{"compound": "orthorhombic ScAg₃In", "space_group": "Cmcm, #63", "method": "r²SCAN", "intraband plasma frequency [eV]": 3.93, "√⟨v_F²⟩ [×10⁵ m/s]": 6.54, "product of resistivity and mean free path [×10⁻¹⁶ Ω m²]": 22.2, "minimum plasma energy ħω_p [eV]": 2.58, "largest intraband plasma frequency [eV]": 5.03, "ρλ product along the best axis [×10⁻¹⁶ Ω m²]": 15.1}
{"compound": "Ti3NbGa2", "space_group": "P4/mmm", "method": "r²SCAN", "intraband plasma frequency [eV]": 3.75, "√⟨v_F²⟩ [×10⁵ m/s]": 3.46, "product of resistivity and mean free path [×10⁻¹⁶ Ω m²]": 12.7, "minimum plasma energy ħω_p [eV]": 1.83, "largest intraband plasma frequency [eV]": 4.41, "ρλ product along the best axis [×10⁻¹⁶ Ω m²]": 9.40}
{"compound": "orthorhombic NbVNiRh", "space_group": "Pmmm, #47", "method": "r²SCAN", "intraband plasma frequency [eV]": 4.82, "√⟨v_F²⟩ [×10⁵ m/s]": 4.09, "product of resistivity and mean free path [×10⁻¹⁶ Ω m²]": 9.43, "minimum plasma energy ħω_p [eV]": 4.49, "largest intraband plasma frequency [eV]": 5.35, "ρλ product along the best axis [×10⁻¹⁶ Ω m²]": 8.14}
{"compound": "cubic MgZrAgZn", "space_group": "F4̄3m, #216", "method": "r²SCAN", "intraband plasma frequency [eV]": 4.90, "√⟨v_F²⟩ [×10⁵ m/s]": 6.46, "product of resistivity and mean free path [×10⁻¹⁶ Ω m²]": 13.4}
{"compound": "tetragonal AgGa₅Sn", "space_group": "P4/mmm, #123", "method": "r²SCAN", "intraband plasma frequency [eV]": 8.58, "√⟨v_F²⟩ [×10⁵ m/s]": 11.9, "product of resistivity and mean free path [×10⁻¹⁶ Ω m²]": 8.36, "minimum plasma energy ħω_p [eV]": 8.48, "largest intraband plasma frequency [eV]": 8.76, "ρλ product along the best axis [×10⁻¹⁶ Ω m²]": 7.99}
{"compound": "orthorhombic Cu₂GeTeSe₂", "space_group": "Imm2, #44", "method": "r²SCAN", "intraband plasma frequency [eV]": 0.45, "√⟨v_F²⟩ [×10⁵ m/s]": 2.80, "product of resistivity and mean free path [×10⁻¹⁶ Ω m²]": 710, "minimum plasma energy ħω_p [eV]": 0.32, "largest intraband plasma frequency [eV]": 0.60, "ρλ product along the best axis [×10⁻¹⁶ Ω m²]": 438}
{"compound": "ZrTi2Te", "space_group": "Cmcm", "method": "r²SCAN", "intraband plasma frequency [eV]": 2.95, "√⟨v_F²⟩ [×10⁵ m/s]": 3.40, "product of resistivity and mean free path [×10⁻¹⁶ Ω m²]": 20.3, "minimum plasma energy ħω_p [eV]": 2.35, "largest intraband plasma frequency [eV]": 3.31, "ρλ product along the best axis [×10⁻¹⁶ Ω m²]": 16.8}
{"compound": "HfZr2", "space_group": "Cmcm", "method": "r²SCAN", "intraband plasma frequency [eV]": 3.64, "√⟨v_F²⟩ [×10⁵ m/s]": 4.07, "product of resistivity and mean free path [×10⁻¹⁶ Ω m²]": 16.0, "minimum plasma energy ħω_p [eV]": 3.44, "largest intraband plasma frequency [eV]": 3.97, "ρλ product along the best axis [×10⁻¹⁶ Ω m²]": 12.3}
{"compound": "orthorhombic Ce₃Mg₂Pt₃Ga", "space_group": "Amm2, #38", "method": "r²SCAN", "intraband plasma frequency [eV]": 2.64, "√⟨v_F²⟩ [×10⁵ m/s]": 2.17, "minimum plasma energy ħω_p [eV]": 2.02, "largest intraband plasma frequency [eV]": 3.37}
{"compound": "Nb3CoAl3Si2", "space_group": "P-62m", "method": "r²SCAN", "intraband plasma frequency [eV]": 2.73, "√⟨v_F²⟩ [×10⁵ m/s]": 3.43, "product of resistivity and mean free path [×10⁻¹⁶ Ω m²]": 23.5, "minimum plasma energy ħω_p [eV]": 2.41, "largest intraband plasma frequency [eV]": 3.28, "ρλ product along the best axis [×10⁻¹⁶ Ω m²]": 15.6}
{"compound": "tetragonal GaTi₈N₄", "space_group": "I4/m, #87", "method": "r²SCAN", "intraband plasma frequency [eV]": 2.67, "√⟨v_F²⟩ [×10⁵ m/s]": 2.60, "product of resistivity and mean free path [×10⁻¹⁶ Ω m²]": 19.3, "minimum plasma energy ħω_p [eV]": 1.88, "largest intraband plasma frequency [eV]": 3.77, "ρλ product along the best axis [×10⁻¹⁶ Ω m²]": 10.5}
{"compound": "monoclinic Pd₃Pt₄Zn", "space_group": "C2/m, #12", "method": "r²SCAN", "intraband plasma frequency [eV]": 5.59, "√⟨v_F²⟩ [×10⁵ m/s]": 3.85, "product of resistivity and mean free path [×10⁻¹⁶ Ω m²]": 6.97, "minimum plasma energy ħω_p [eV]": 3.94, "largest intraband plasma frequency [eV]": 6.75, "ρλ product along the best axis [×10⁻¹⁶ Ω m²]": 4.78}
{"compound": "tetragonal CaY₃Zn₄", "space_group": "P4/mmm, #123", "method": "r²SCAN", "intraband plasma frequency [eV]": 3.83, "√⟨v_F²⟩ [×10⁵ m/s]": 4.83, "product of resistivity and mean free path [×10⁻¹⁶ Ω m²]": 17.0, "minimum plasma energy ħω_p [eV]": 3.60, "largest intraband plasma frequency [eV]": 4.27, "ρλ product along the best axis [×10⁻¹⁶ Ω m²]": 14.3}
{"compound": "tetragonal Sr₂Cu₄As₃P", "space_group": "P4̄m2, #115", "method": "r²SCAN", "intraband plasma frequency [eV]": 4.51, "√⟨v_F²⟩ [×10⁵ m/s]": 6.41, "product of resistivity and mean free path [×10⁻¹⁶ Ω m²]": 16.7, "minimum plasma energy ħω_p [eV]": 2.24, "largest intraband plasma frequency [eV]": 5.29, "ρλ product along the best axis [×10⁻¹⁶ Ω m²]": 12.3}
{"compound": "monoclinic Y₄Bi₃Sb", "space_group": "P2/c, #13", "method": "r²SCAN+rVV10", "intraband plasma frequency [eV]": 2.07, "√⟨v_F²⟩ [×10⁵ m/s]": 6.64, "product of resistivity and mean free path [×10⁻¹⁶ Ω m²]": 79.0, "minimum plasma energy ħω_p [eV]": 2.01, "largest intraband plasma frequency [eV]": 2.17, "ρλ product along the best axis [×10⁻¹⁶ Ω m²]": 72.2}
{"compound": "orthorhombic Ni₆Pt₅Ge", "space_group": "Immm, #71", "method": "r²SCAN", "intraband plasma frequency [eV]": 4.31, "√⟨v_F²⟩ [×10⁵ m/s]": 2.89, "product of resistivity and mean free path [×10⁻¹⁶ Ω m²]": 10.9, "minimum plasma energy ħω_p [eV]": 4.31, "largest intraband plasma frequency [eV]": 4.32, "ρλ product along the best axis [×10⁻¹⁶ Ω m²]": 9.53}